First-principles data

formula  space group  functional  result
Ca4PbTe5  I4/mmm  PET-OMAD-S (machine-learned potential)  unit cell volume (20 atoms) 634.0 Å³
cubic Sc6Al2O  Fm-3m  r²SCAN  unit cell volume 688.7 Å³; number of formula units Z 4; volume per atom 19.13 Å³
tetragonal cupric fluoride  P42/mnm  MACE-MPA-0 (machine-learned potential)  unit cell volume (6 atoms) 70.45 Å³
tetragonal Sr2RhAuC  P4/mmm  PBEsol  unit cell volume (Z = 1) 111.3 Å³; volume per atom 22.26 Å³
cinnabar CdTe  P3121  Stillinger-Weber (force field)  unit cell volume 192.3 Å³; number of formula units Z 3
B-type scandia  -  rigid-ion Morse (force field)  unit cell volume (Z = 6) 347.5 Å³; volume per atom 11.58 Å³
trigonal CuAuNiSn2  P3m1  r²SCAN  unit cell volume 87.94 Å³; number of atoms in the cell 5; volume per atom 17.59 Å³
rhombohedral FePdNi2  R3m  PBEsol  unit cell volume (hexagonal axes, 12 atoms) 142.2 Å³; volume per atom 11.85 Å³
rhombohedral ZrTaCN  R3m  LDA  unit cell volume (hexagonal axes, Z = 3) 135.1 Å³
BaCd2Sb2  P-3m1  PET-OMat-S (machine-learned potential)  unit cell volume 168.3 Å³; number of atoms in the cell 5; volume per atom 33.66 Å³
Ti3Sb  Cmcm  r²SCAN  unit cell volume (16 atoms) 282.1 Å³
tetragonal GaAl2N3  I4/mmm  PBEsol  unit cell volume 104.1 Å³; number of atoms in the cell 12